Simulation summary

| crystal | symmetry | functional | vibrational entropy (50 K) [J/(mol K)] | vibrational entropy (100 K) [J/(mol K)] | vibrational entropy (200 K) [J/(mol K)] | vibrational entropy (298 K) [J/(mol K)] | vibrational entropy (600 K) [J/(mol K)] | vibrational entropy (1000 K) [J/(mol K)] |
|---|---|---|---|---|---|---|---|---|
| orthorhombic Gd<sub>3</sub>MoO<sub>7</sub> | P2<sub>1</sub>2<sub>1</sub>2<sub>1</sub> | r2SCAN+U | 20 | 68 | 166 | 246 | 416 | 550 |